OsRuB4 in Pmm2, orthorhombic was studied in DFT (r2SCAN), where its volume of the conventional unit cell (Z = 1) equals 54.33 Å³.

FeB-type YPt was studied in DFT (PBEsol), where its unit cell volume (8 atoms) equals 171.3 Å³.

Sc3InN4 in Pm-3m, cubic was studied in DFT (LDA), where its unit cell volume equals 90.33 Å³, its number of atoms in the cell equals 8 and its volume per atom equals 11.29 Å³.

K2Nb(O2)F5 in Cmcm, orthorhombic was studied in r2SCAN+rVV10, where its volume of the conventional unit cell equals 613.2 Å³ and its number of formula units Z equals 4.

Within DFT (PBEsol), Mo3Al3Si2Ge in C2 is found to have a volume of the unit cell of 257.7 Å³ and a number of atoms in the cell of 18.

CaPd3O6 in Cmmm, orthorhombic was studied in DFT (r2SCAN), where its unit-cell volume equals 232.6 Å³, its number of atoms in the cell equals 20 and its volume per atom equals 11.63 Å³.

Within DFT (LDA), Sn2GeSi in R3m, rhombohedral is found to have a cell volume (hexagonal axes, 12 atoms) of 323.7 Å³.

LaFe3(BO3)4 in R32 was studied in DFT (PBE), where its unit-cell volume (hexagonal axes) equals 634.2 Å³ and its number of formula units Z equals 3.

Within r2SCAN+rVV10, CsZnScS3 in Cmcm, orthorhombic is found to have a volume of the conventional unit cell of 589.9 Å³ and a number of atoms in the cell of 24.

MgSc2N in P6_3/mmc, hexagonal was studied in DFT (PBEsol), where its cell volume V equals 139.8 Å³ and its number of atoms in the cell equals 8.

ilmenite-type magnesium metastannate was studied in DFT (r2SCAN), where its cell volume V (hexagonal axes, Z = 6) equals 338.4 Å³ and its volume per atom equals 11.28 Å³.

Within MACE-MPA-0 (machine-learned potential), Ga7PAs6 in R3m, rhombohedral is found to have a unit cell volume (hexagonal axes, 42 atoms) of 975.1 Å³.

Within PET-OMat-S (machine-learned potential), Ta5Mo in C2/m is found to have a cell volume (12 atoms) of 213.7 Å³.

Hf2InN in R-3m was studied in DFT (PBEsol), where its cell volume (hexagonal axes, 12 atoms) equals 196.4 Å³.

Within DFT (r2SCAN), BaLaTi2O6 in P4/mmm, tetragonal is found to have a cell volume V of 124.9 Å³, a number of formula units Z of 1 and a volume per atom of 12.49 Å³.

Within DFT (PBE), Sn3SiGe2C2 in Cmm2, orthorhombic is found to have a volume of the unit cell of 326.3 Å³ and a number of formula units Z of 2.

Within DFT (r2SCAN), Mn2SnSe4 in I-42m, tetragonal is found to have a cell volume V (Z = 2) of 385.5 Å³ and a volume per atom of 27.53 Å³.

Mg4SeO3 in Pm-3m was studied in DFT (PBEsol), where its volume of the conventional unit cell (8 atoms) equals 100.4 Å³.

rutile-type tungsten dioxide was studied in PET-OMAD-S (machine-learned potential), where its conventional cell volume (Z = 2) equals 65.88 Å³ and its volume per atom equals 10.98 Å³.

Ge3Sn in C2/m, monoclinic was studied in PET-OMat-S (machine-learned potential), where its unit cell volume equals 433.3 Å³ and its number of formula units Z equals 4.

LaCoCuSi2 in I-4m2, tetragonal was studied in PET-OMat-S (machine-learned potential), where its unit cell volume (Z = 2) equals 166.4 Å³.

Within DFT (PBEsol), HgMg3S4 in R3m, rhombohedral is found to have a cell volume (hexagonal axes) of 558.0 Å³ and a number of formula units Z of 3.

Y2Sc2CSn2 in I4/mmm, tetragonal was studied in PET-OMAD-S (machine-learned potential), where its unit cell volume equals 313.3 Å³ and its number of atoms in the cell equals 14.

Within hybrid DFT (HSE06), TlGeSbI6 in P312, trigonal is found to have a unit cell volume (Z = 1) of 400.5 Å³.